SrBi2O6 [P-31m], at 300 kelvin by r2SCAN meta-GGA => frequency below which heat is carried (50%) 54 cm-1, frequency below which heat is carried (90%) 161 cm-1
Ba2AgAu4Ge3 [P-4m2] by r2SCAN meta-GGA => states at the Fermi level 0.41 per eV per atom
VPd3 [Pm-3m] by r2SCAN meta-GGA => formation energy -0.3 eV per atom
Ca2Au4Zn3 [Cmce] by r2SCAN meta-GGA => absorption of a small sphere in water (400 to 700 nm) 22 μm²/μm³, absorption of a small sphere in water (700 to 1350 nm) 3.2 μm²/μm³